{"formula": "Li6Sb2S7", "sg": "No. 12", "xc": "r²SCAN", "convex hull distance ΔE_hull [meV/atom]": 66, "crystal binding energy relative to isolated atoms [eV/atom]": 3.33, "electronic DOS g(EF) [per eV per atom]": 0.06, "γ_bare [mJ/(mol K²)]": 2.2, "ρ [g/cm^3]": 2.91, "E_form (SOC) [eV/atom]": -0.975}
{"formula": "YCoIn4", "sg": "Cmcm", "xc": "r²SCAN", "convex hull distance ΔE_hull [meV/atom]": 72, "crystal binding energy relative to isolated atoms [eV/atom]": 3.36, "electronic DOS g(EF) [per eV per atom]": 0.36, "γ_bare [mJ/(mol K²)]": 5.16, "ρ [g/cm^3]": 7.70}
{"formula": "Y2Ni2In3", "sg": "No. 12", "xc": "r²SCAN", "convex hull distance ΔE_hull [meV/atom]": 64, "crystal binding energy relative to isolated atoms [eV/atom]": 4.02, "electronic DOS g(EF) [per eV per atom]": 0.80, "γ_bare [mJ/(mol K²)]": 13.16, "ρ [g/cm^3]": 7.38}
{"formula": "LaCo2SbN", "sg": "Cmcm", "xc": "r²SCAN", "convex hull distance ΔE_hull [meV/atom]": 74, "crystal binding energy relative to isolated atoms [eV/atom]": 4.73, "electronic DOS g(EF) [per eV per atom]": 0.52, "γ_bare [mJ/(mol K²)]": 6.15, "ρ [g/cm^3]": 8.01, "E_form (SOC) [eV/atom]": -0.590}
{"formula": "SrZn2Sb2", "sg": "No. 38", "xc": "r2SCAN+rVV10", "convex hull distance ΔE_hull [meV/atom]": 65, "crystal binding energy relative to isolated atoms [eV/atom]": 2.71, "electronic DOS g(EF) [per eV per atom]": 0.08, "γ_bare [mJ/(mol K²)]": 0.95, "ρ [g/cm^3]": 5.63, "E_form (SOC) [eV/atom]": -0.528}
{"formula": "Y3PdZn", "sg": "No. 69", "xc": "r²SCAN", "convex hull distance ΔE_hull [meV/atom]": 78, "crystal binding energy relative to isolated atoms [eV/atom]": 4.04, "electronic DOS g(EF) [per eV per atom]": 0.71, "γ_bare [mJ/(mol K²)]": 8.35, "ρ [g/cm^3]": 5.97}
{"formula": "Nb4V2C3S3", "sg": "No. 15", "xc": "r²SCAN", "convex hull distance ΔE_hull [meV/atom]": 89, "crystal binding energy relative to isolated atoms [eV/atom]": 6.47, "electronic DOS g(EF) [per eV per atom]": 0.39, "γ_bare [mJ/(mol K²)]": 11.2, "ρ [g/cm^3]": 6.39}
{"formula": "YIr6B5", "sg": "No. 12", "xc": "r²SCAN", "convex hull distance ΔE_hull [meV/atom]": 27, "crystal binding energy relative to isolated atoms [eV/atom]": 7.00, "electronic DOS g(EF) [per eV per atom]": 0.23, "γ_bare [mJ/(mol K²)]": 6.6, "ρ [g/cm^3]": 14.03, "E_form (SOC) [eV/atom]": -0.490}